formula; symmetry; case; theory; result
Al1 Rh1 Ru1 Ti1; F-43m; n-type carriers; HSE06+SOC; "peak τ-scaled power factor σS²/τ at 300 K 44 ×10¹⁰ W/(m K² s); peak τ-scaled power factor σS²/τ at 600 K 83 ×10¹⁰ W/(m K² s); peak τ-scaled power factor σS²/τ at 900 K 110 ×10¹⁰ W/(m K² s)"
Co8 Ga1; I4/mmm; -; r2SCAN meta-GGA; "Re(ε) at 633 nm -12; absorptive part ε_2 of the complex permittivity for 633 nm light 22"
monoclinic Nb6C5; C2/m; at 600 K; r2SCAN meta-GGA; "median heat-carrier MFP 48 nm; median heat-carrier speed 2.9 km s⁻¹; median τ of heat-carrying phonons 22 ps"
CuVO4; Imma; -; r²SCAN+rVV10 shifted to the HSE06 gap; "calculated energy difference ΔE (absorption onset minus band gap) 0.45 eV; energy at which direct absorption first reaches 10 per micrometre 2.40 eV; direct absorption coefficient at 589 nm 0.00 per μm; ideal solar cell efficiency for a 0.5 μm thick absorber with direct absorption only 12.1 %"